{"formula": "hexagonal Zr2NiAs2", "sg": "P63/mmc", "xc": "r²SCAN", "superconducting temperature at other mu star (0.10) [K]": 0.00, "superconducting temperature at other mu star (0.16) [K]": 0.00}
{"formula": "tetragonal K4CuNp3O12", "sg": "I4/mmm", "xc": "r²SCAN+U", "formation energy [eV/atom]": -2.51}
{"formula": "orthorhombic LaMgGa2", "sg": "Pnma", "xc": "r²SCAN", "nearest neighbours (Ga–Ga) [Å]": 2.46, "nearest neighbours (Mg–Ga) [Å]": 2.75, "nearest neighbours (La–Ga) [Å]": 3.20}
{"formula": "triclinic CaCu2(P2O7)2", "sg": "P-1", "xc": "r²SCAN", "electron mass (at 2° from b) [m_e]": 4.1, "electron mass (at 4° from [101]) [m_e]": 21}
{"formula": "orthorhombic SmMnSi2", "sg": "Cmcm", "xc": "r²SCAN", "shear modulus [GPa]": 70.5, "Young's modulus [GPa]": 167, "Poisson ratio": 0.19, "density [g/cm³]": 6.05, "hydrostatic bulk modulus [GPa]": 88.4, "universal anisotropy index": 0.22}
{"formula": "monoclinic CuAuF6", "sg": "P21/c", "case": "temperature: 300 K", "xc": "r²SCAN", "cubic forces at classical thermal displacements percent of harmonic": 21, "four phonon percent of heat carrying phonons scattering": 9, "tunnelling percent of conductivity": 11}
{"formula": "Cu6Sn5(100) [C2/c] on an AlF3(10-14) [R-3c] substrate", "xc": "r²SCAN+rVV10", "shortest distance across [Å]": 2.31, "interface dipole [eV]": -1.37}
{"formula": "triclinic RbSb2Se4", "sg": "P-1", "xc": "r²SCAN+rVV10", "field gradient Vzz (Rb) [×10²¹ V/m²]": -2.27, "field gradient's asymmetry (Rb)": 0.25, "quadrupole coupling size (Rb) [MHz]": 7.32, "highest NQR line (Rb) [MHz]": 3.70}
{"formula": "Ti8PtAg3", "sg": "P4/mmm", "xc": "r²SCAN", "interband ε2 (3 eV)": 12, "interband ε2 (5 eV)": 6.8}
{"formula": "monoclinic CaZn2F6", "sg": "C2/m", "case": "CB electrons", "xc": "r²SCAN + SOC", "Seebeck coefficient at 300 K (doping 1e+18 per cm³) [μV/K]": -418, "Seebeck coefficient at 300 K (doping 1e+19 per cm³) [μV/K]": -226, "Seebeck coefficient at 300 K (doping 1e+20 per cm³) [μV/K]": -76}
{"formula": "orthorhombic V3Fe5", "sg": "Cmmm", "xc": "r²SCAN", "volume [Å³/atom]": 12.3}
{"formula": "hexagonal ZnTe", "sg": "P63mc", "xc": "AK13", "mean electronic relative permittivity": 6.977, "long-wavelength refractive index (mean over directions)": 2.641, "measured": "ZnTe (cubic (-43m), F-43m): refractive index = 2.91 (at 700 nm); ZnTe (cubic, F-43m): electronic permittivity = 7.3 (300 K)"}